Calculated properties

At the DFT-r2SCAN level, amorphous Zr77Ti16B7 (remark: a learned potential made the glass; some cells are partly ordered) shows a density of 6.17 g/cm³.
According to OFR2, a neutral Ca-on-Se antisite (next to 3 Ca and 3 La) in Ca3La5Se8 (R-3m) (32-atom cell) has a density of states within about 0.4 eV of the Fermi level of 0.521 states/eV per atom.
According to PET-MAD-S 1.6 (machine-learned potential), Zn3S2Te (P3m1) has a lowest optical phonon at the zone centre (negative if imaginary) of 52.15 cm⁻¹.
According to DFT-HSE06, Cu3VTe4 (P-43m) has a calculated least direct gap of 1.40 eV, a density of 5.85 g/cm³ and an energy above competing phases of 57 meV/atom.
According to DFT-r2SCAN, Rh2InGa2 (P4/mbm) has a mean Bader charge (Rh) of -0.76 e, a mean Bader charge (In) of 0.54 e and a mean Bader charge (Ga) of 0.50 e.
At the DFT-r2SCAN level, Gd3TcO7 (Cmcm) (remark: the magnetic order is undecided) shows a net moment of 0.00 μB/atom.
At the DFT-r2SCAN level, Sc2PtSb (Amm2) shows a states at the Fermi level of 0.38 per eV per atom.
At the DFT-HSE06 level, N-melilite (Y2Si3O3N4) shows a calculated band gap of 4.10 eV.
According to r2SCAN + spin-orbit coupling, Cr4Co8Al3Ge (R-3m) has a spin magnetisation of 0.83 T.
At the r2SCAN with HSE06 band edges level, a tin self-interstitial (Sn_i) in β-SnB4O7 (remark: further charges may be stable) shows an emission width at 300 K (electron capture at charge +4) of 0.80 eV.
According to DFT-r2SCAN, MgZnGa (P-6m2) has a field gradient Vzz (Mg) of 0.18 ×10²¹ V/m², a field gradient's asymmetry (Mg) of 0.00, a quadrupole coupling size (Mg) of 0.867 MHz, a highest NQR line (Mg) of 0.260 MHz, a field gradient Vzz (Zn) of 6.77 ×10²¹ V/m² and a field gradient's asymmetry (Zn) of 0.00.
At the DFT-r2SCAN level, SrNiC2 (Amm2) shows an energy above hull of 0.0 meV/atom, a cohesive energy of 5.61 eV/atom and a density of 5.04 g/cm³.
According to r2SCAN shifted to the HSE06 gap, Bi2O2S (C2/c) has a calculated onset above band gap of 0.10 eV, an onset of direct absorption at 10 per μm of 2.55 eV, a direct absorption at 589 nm of 0.00 per μm and an efficiency of an ideal solar cell 0.5 μm thick by direct absorption of 16.5 %.
At the mBEEF level, MnH12TeO9 (R3) (at 3 GPa) shows a mean electron mass of 1.83 m_e.
At the rSCAN level, Sc6Al2O (Fm-3m) shows a density of states within about 0.2 eV of the Fermi level of 1.008 states/eV per atom.
According to DFT-r2SCAN, ScAmSe3 (Cmcm) has a site moments (Am) of 6.06 μB.